Compound & Symmetry & Case & Theory & Remark & Lowest stable charge [e] \\
\hline
monoclinic zirconia & P2$_1$/c, monoclinic & Ca$_{Zr}$-Ta$_{Zr}$ complex & hybrid DFT (HSE06) & shallow levels aren't counted & -2 \\
bixbyite indium oxide & Ia$\bar{3}$, cubic & Hf$_{In}$-W$_{In}$ complex & hybrid DFT (HSE06) & shallow levels aren't counted & 3 \\